First-principles data

formula & symmetry & case & theory & remark & result \\
\hline
AgGeSbO5 & C2/c & hole carriers & r²SCAN + SOC & The undoped crystal's own electrons and holes change the coefficient by 10 μV/K or more up to 10¹⁸ per cm³ at 600 K and up to 10²⁰ at 900 K, and the second set's often at heavier doping and lower temperature too. Those values, of which some even have their sign reversed, hang on the gap, and on giving electrons and holes the same relaxation time. r2SCAN usually makes a gap too narrow. HSE06 gives these bands a gap of 2.05 eV; The holes are so heavy that they may hop rather than move in bands, which the calculation assumes & Seebeck coefficient at 300 K and a carrier concentration of 1e+18 cm⁻³ 750 μV/K; Seebeck coefficient at 300 K and a carrier concentration of 1e+19 cm⁻³ 552 μV/K; Seebeck coefficient at 300 K and a carrier concentration of 1e+20 cm⁻³ 356 μV/K; Seebeck coefficient at 300 K and a carrier concentration of 1e+21 cm⁻³ 176 μV/K \\
InZn2Au5 & Cmmm & - & r2SCAN & - & 5p-projected electron count per In site in the occupied bands 2.6; occupied In 5p band center relative to the Fermi level -4.17 eV \\